DFT results

crystal; symmetry; case; expt.; method; result
Ir4Fe; I4/m, No. 87; -; -; r²SCAN; "energy above hull 19 meV/atom; cohesive energy 6.71 eV/atom; states at Fermi level 0.74 per eV per atom; unenhanced Sommerfeld coefficient 8.70 mJ/(mol K²); density 19.76 g/cm³; formation energy with spin-orbit coupling -0.081 eV/atom"
TcCu3Cl8; C2, No. 5; -; -; r²SCAN; "energy above hull 29 meV/atom; cohesive energy 3.15 eV/atom; states at Fermi level 0.27 per eV per atom; unenhanced Sommerfeld coefficient 7.6 mJ/(mol K²); density 3.66 g/cm³"
beryllium (Be); P6_3/mmc, No. 194; -; linear thermal expansion coefficient = 12.3 10⁻⁶/K (273 to 373 K), Grüneisen parameter = 1.17 (at normal volume (V/V0 = 1)), heat capacity = 16.4 J/(mol K) (grade I-70A), standard entropy = 9.44 J/(mol K) (298 K); PET-OMAD-S (machine-learned potential); "mean linear thermal expansion coefficient at 300 K 12.77 10⁻⁶/K; mean Grüneisen parameter at 300 K 1.376; heat capacity at constant pressure at 300 K 15.91 J/(mol K); entropy at 298.15 K 8.956 J/(mol K)"
Cu2Ag5Zn4; C2/m; -; -; r²SCAN; "energy above hull 66 meV/atom; cohesive energy 2.55 eV/atom; states at Fermi level 0.26 per eV per atom; unenhanced Sommerfeld coefficient 6.8 mJ/(mol K²); density 9.34 g/cm³"
SnInTe3; C2/m, No. 12; -; -; r2SCAN+rVV10; "energy above hull 74 meV/atom; cohesive energy 2.98 eV/atom; states at Fermi level 0.27 per eV per atom; unenhanced Sommerfeld coefficient 3.20 mJ/(mol K²); density 6.29 g/cm³; formation energy with spin-orbit coupling -0.253 eV/atom"
AlNi4Y2Si3; P-4m2, No. 115; +0.8% biaxial strain in the (001) plane; -; PBEsol+DMFT; electronic heat capacity coefficient γ 14.62 mJ/(mol K²)
Al4Rh2Fe; I4/mmm, No. 139; -; -; PBEsol+DMFT; electronic heat capacity coefficient γ 11.697 mJ/(mol K²)
GdLiSi; P-62m, No. 189; -; -; r²SCAN; "energy above hull 0.0 meV/atom; cohesive energy 4.04 eV/atom; states at Fermi level 0.05 per eV per atom; unenhanced Sommerfeld coefficient 0.39 mJ/(mol K²); density 5.15 g/cm³"